Formula; Symmetry; Theory; Result
Zr2NbMoC4 (zirconium niobium molybdenum carbide); R3m, no. 160; optB88-vdW; "unit cell volume (hexagonal axes) 284.7 Å³; number of formula units Z 3; volume per atom 11.86 Å³"
LaPd8In2 intermetallic; P-1, no. 2; PET-OMat-S (machine-learned potential); unit cell volume (11 atoms) 194.5 Å³
NbTa; Pm-3m; DFT (PBE); "volume of the unit cell 36.45 Å³; number of formula units Z 1"
K2Al2Se3S; P1, no. 1; DFT (r2SCAN); "unit-cell volume 265.9 Å³; number of atoms in the cell 8; volume per atom 33.24 Å³"
SrLaMnO4; I4mm; r2SCAN+U+rVV10; "volume of the conventional unit cell 187.0 Å³; number of atoms in the cell 14; volume per atom 13.36 Å³"
KCu2VCl8 (potassium copper vanadium chloride); P-1, no. 2; r2SCAN+rVV10; "cell volume V 287.3 Å³; number of formula units Z 1"
gahnite (ZnAl2O4); -; rigid-ion Morse (force field); "cell volume V 522.1 Å³; number of atoms in the cell 56"
YAl2Si2 (yttrium aluminum silicide); P-3m1, no. 164; DFT (PBEsol); "cell volume 98.14 Å³; number of formula units Z 1"